First-principles data

Q: What does r2SCAN+U give for PtCoBaO4 [P1, no. 1]?
A: The unit cell volume is 379.7 Å³ and the number of atoms in the cell is 28.